Simulation summary

monoclinic CsLiBaP$_{2}$O$_{7}$ [P2$_{1}$/c, monoclinic] | r2SCAN | density of states effective mass for electrons 0.51 m₀ | CB effective density of states at 300 K 9.2e+18 cm⁻³ | splitting between the lowest and second-lowest conduction bands 0.88 eV | effective mass (holes) 10 m₀ | density-of-states mass m$_{d}$* for holes 10 m₀ | VB effective density of states at 300 K 8.5e+20 cm⁻³
orthorhombic Si$_{5}$C$_{7}$ [Pmm2, orthorhombic], As$_{Si}$ center (site 4 of 5), site fraction 1/20 | HSEsol | density of states within about 0.4 eV of the Fermi energy 0.098 states/eV per atom
rhombohedral BiScSe$_{3}$ [R3m, rhombohedral] | r2SCAN + SOC (remark: The undoped crystal's own electrons and holes change the coefficient by 10 μV/K or more up to 10¹⁸ per cm³ at 600 K and up to 10¹⁹ at 900 K, and the second set's often at heavier doping and lower temperature too. Those values hang on the gap, and on giving electrons and holes the same relaxation time. r2SCAN usually makes a gap too narrow. HSE06 gives these bands a gap of 0.65 eV) | carrier concentration n = p in the undoped material at 300 K 3.7e+14 cm⁻³ | carrier concentration n = p in the undoped material at 600 K 1.8e+17 cm⁻³ | carrier concentration n = p in the undoped material at 900 K 2.1e+18 cm⁻³
rhombohedral Li$_{5}$Tl$_{2}$ [R-3m, rhombohedral] | PBEsol + SOC | intrinsic resistivity at 300 K 23 μΩ·cm
Sr4Pd5PtP6 [Immm] | r2SCAN | absorptive part of the interband relative permittivity at 3 eV 9.1 | absorptive part of the interband relative permittivity at 5 eV 6.4
monoclinic Ca$_{2}$Ir$_{2}$Sn$_{2}$B [C2/m, monoclinic], recoil-free γ-ray resonance absorption by iridium-193 | r2SCAN | chemical isomer shift of Ir relative to iridium metal 0.57 mm/s
orthorhombic BeCd$_{3}$SeTe$_{3}$ [Amm2, orthorhombic] | r2SCAN | average electron effective mass 0.12 m₀
TaMn8Ru3 [P3m1] | r2SCAN | electronic density of states N(E$_{F}$) with SO coupling 0.69 per eV per atom | SOC-corrected cohesive energy 4.29 eV/atom
monoclinic K$_{3}$Li$_{2}$F$_{7}$ [P2/m, monoclinic] | r2SCAN | F-2p N(E$_{F}$) per eV per F atom 0.66
SrMnSiO5 [Pnma] | r2SCAN+U (remark: the magnetic order is undecided) | highest magnetic moment on any atom 2.59 Bohr magnetons | saturation magnetization 0.40 T | FM stabilisation energy against the most favourable competing order -0.1 meV per magnetic atom
(110)-oriented tetragonal NaAgC$_{2}$ surface [P4/mmm, tetragonal], 13.1 Å thick | PBEsol | surface ionization potential (IP) 5.2 eV
indium replacing germanium or silicon at the interface between the Ge layer and the Si$_{0.25}$Ge$_{0.75}$(001) substrate, areal density 1.59 × 10¹⁴ cm⁻² | r2SCAN (remark: the alloy is an ordered stand-in) | energy difference ΔE (Ge site in the bulk-like region of Si$_{0.25}$Ge$_{0.75}$ minus main interfacial site) 0.13 eV | energy difference ΔE (Si site in the bulk-like region of Si$_{0.25}$Ge$_{0.75}$ minus main interfacial site) 0.11 eV | relative energy (Si-site substitution in the 6th Si$_{0.25}$Ge$_{0.75}$ atomic layer vs. main interfacial site) 0.11 eV | energy on the Ge site in the third Si$_{0.25}$Ge$_{0.75}$ atomic layer relative to the main interface site 0.14 eV | E$_{rel}$ (Ge site, Si$_{0.25}$Ge$_{0.75}$ atomic layer 2, main interface site = 0) 0.12 eV | relative energy E$_{rel}$ at the germanium site in the 1st atomic plane of Si$_{0.25}$Ge$_{0.75}$ (main interface site taken as zero) 0.09 eV
cubic Cu$_{3}$BiO$_{4}$ [Pm-3n, cubic], Cl$_{O}$ center, site fraction 1/16 | HISS | density of states within about 0.4 eV of the Fermi energy 0.291 states/eV per atom
rhombohedral VFeCo$_{4}$Ga$_{2}$ [R-3m, rhombohedral] | r2SCAN | intraband plasma frequency 2.10 eV | root-mean-square Fermi velocity 2.62 ×10⁵ m/s | bulk resistivity × electron mean free path 39.6 ×10⁻¹⁶ Ω m² | plasma frequency along the direction where it is lowest 0.38 eV | plasma frequency along the direction where it is highest 2.56 eV | product of bulk resistivity and mean free path (ρ$_{0λ}$) along the optimal axis 27.2 ×10⁻¹⁶ Ω m²
CeZn2Ga2 [I4/mmm] | r2SCAN | unscreened Drude ħω_p 4.54 eV | smallest principal Drude plasma energy ħω_p 3.96 eV | lowest plasmon frequency 13.52 eV | solar energy absorption of an opaque layer 39 % | luminous transmittance of a 10 nm thick film 18 % | width of the hyperbolic frequency range 0.00 eV
rhombohedral BaGa$_{2}$In$_{2}$O$_{7}$ [R32, rhombohedral] | r2SCAN | volume 20 Å³ per atom
a-In$_{0.2}$Ge$_{0.17}$Te$_{0.63}$ | r2SCAN+rVV10 (remark: a learned potential made the glass) | electronic contribution to the dielectric constant 14.7 | total static dielectric constant 28.6
rock-salt cesium fluoride [Fm-3m, cubic] | GW (G₀W₀@r2SCAN) | calculated band gap E$_{g}$ 9.1 eV; vs measured: band gap 9.9 eV (rocksalt)
AlTaO4 [I41/a] | GW (G₀W₀@r2SCAN) | calculated band gap E$_{g}$ 5.4 eV
tetragonal Ti$_{2}$GeO$_{6}$ [P4$_{2}$/mnm, tetragonal], p-type conduction | r2SCAN + SOC | 900 K Seebeck coefficient when doped to 1e+18 carriers per cubic centimeter 710 μV K⁻¹ | 900 K Seebeck coefficient when doped to 1e+19 carriers per cubic centimeter 512 μV K⁻¹ | 900 K Seebeck coefficient when doped to 1e+20 carriers per cubic centimeter 315 μV K⁻¹ | 900 K Seebeck coefficient when doped to 1e+21 carriers per cubic centimeter 136 μV K⁻¹
tetragonal CaPd$_{2}$Zn$_{2}$ [I4/mmm, tetragonal] | r2SCAN | mean Bader effective charge Q$_{B}$ of Ca 1.44 e | mean Bader effective charge Q$_{B}$ of Pd -0.96 e | mean Bader effective charge Q$_{B}$ of Zn 0.23 e
monoclinic CsHgBr$_{2}$F [P2$_{1}$/m, monoclinic] | r2SCAN+rVV10 | hole band mass in a direction inclined at 2° to [001] 1.7 m₀ | m$_{h}$* (∥ b) 2.3 m₀
a-Ta$_{0.44}$Si$_{0.37}$Hf$_{0.19}$O$_{2.22}$ | r2SCAN+rVV10 (remark: a learned potential made the glass) | harmonic specific heat at 500 K 0.426 J/g·K | harmonic specific heat at 600 K 0.445 J/g·K
monoclinic Nb$_{2}$Si$_{2}$O$_{8}$(SO$_{4}$) [Cc, monoclinic] | r2SCAN | Pugh ratio (K/G) 1.97 | longitudinal elastic wave velocity (v$_{l}$) 6.38 km/s | shear wave velocity 3.51 km/s | average sound velocity 3.91 km/s | Debye temperature θ$_{D}$ 475 K | minimal lattice thermal conductivity (k$_{min}$) 1.2 W/m·K